Calculated properties

* Pd2Sc5 in Ibam: r2SCAN meta-GGA interband ε2 (3 eV) 8.7, interband ε2 (5 eV) 8.6
* SnAuGeAs in R3m: r2SCAN+rVV10 interband ε2 (0.5 eV) 9.4, interband ε2 (0.75 eV) 17, interband ε2 (1 eV) 21, interband ε2 (1.25 eV) 18, interband ε2 (1.5 eV) 15, interband ε2 (2 eV) 14
* WTaB2 in Amm2: r2SCAN meta-GGA interband ε2 (3 eV) 15, interband ε2 (5 eV) 15
* Zn6AgMg2 in C2/m: r2SCAN meta-GGA interband ε2 (0.5 eV) 107, interband ε2 (0.75 eV) 73, interband ε2 (1 eV) 55, interband ε2 (1.25 eV) 40, interband ε2 (1.5 eV) 36, interband ε2 (2 eV) 29
* Ba2Pt4GaSb3 in P-4m2: r2SCAN meta-GGA interband ε2 (0.5 eV) 46, interband ε2 (0.75 eV) 38, interband ε2 (1 eV) 26, interband ε2 (1.25 eV) 18, interband ε2 (1.5 eV) 17, interband ε2 (2 eV) 13
* AuCu2SiSe4 in I-42m: r2SCAN meta-GGA interband ε2 (3 eV) 3.7, interband ε2 (5 eV) 7.2
* GaNb2C MAX phase in P6_3/mmc: r2SCAN meta-GGA interband ε2 (0.5 eV) 25, interband ε2 (0.75 eV) 30, interband ε2 (1 eV) 26, interband ε2 (1.25 eV) 24, interband ε2 (1.5 eV) 16, interband ε2 (2 eV) 17
* pyrochlore Ir2In2O7: r2SCAN meta-GGA interband ε2 (3 eV) 2.1, interband ε2 (5 eV) 7.2
* SnPtRhTi in I-4m2: r2SCAN meta-GGA interband ε2 (3 eV) 21, interband ε2 (5 eV) 7.4
* GaAuCa in Pnma: r2SCAN meta-GGA interband ε2 (0.5 eV) 70, interband ε2 (0.75 eV) 42, interband ε2 (1 eV) 28, interband ε2 (1.25 eV) 22, interband ε2 (1.5 eV) 15, interband ε2 (2 eV) 15
* BiUTe in P4/nmm: r2SCAN+rVV10 interband ε2 (0.5 eV) 26, interband ε2 (0.75 eV) 36, interband ε2 (1 eV) 23, interband ε2 (1.25 eV) 8.8, interband ε2 (1.5 eV) 7.0, interband ε2 (2 eV) 5.2
* AgZn4Al7 in P-3m1: r2SCAN meta-GGA interband ε2 (0.5 eV) 227, interband ε2 (0.75 eV) 146, interband ε2 (1 eV) 65, interband ε2 (1.25 eV) 41, interband ε2 (1.5 eV) 33, interband ε2 (2 eV) 28
* PtYAsO in P4/nmm: r2SCAN meta-GGA interband ε2 (0.5 eV) 16, interband ε2 (0.75 eV) 18, interband ε2 (1 eV) 13, interband ε2 (1.25 eV) 3.5, interband ε2 (1.5 eV) 0.88, interband ε2 (2 eV) 1.1
* WV6Ge in Amm2: r2SCAN meta-GGA interband ε2 (0.5 eV) 72, interband ε2 (0.75 eV) 62, interband ε2 (1 eV) 57, interband ε2 (1.25 eV) 46, interband ε2 (1.5 eV) 33, interband ε2 (2 eV) 24
* AlFeRh2 in Fm-3m: r2SCAN meta-GGA interband ε2 (3 eV) 23, interband ε2 (5 eV) 5.6
* PtCa in P6_3/mmc: r2SCAN meta-GGA interband ε2 (0.5 eV) 12, interband ε2 (0.75 eV) 5.5, interband ε2 (1 eV) 5.1, interband ε2 (1.25 eV) 5.4, interband ε2 (1.5 eV) 5.4, interband ε2 (2 eV) 4.6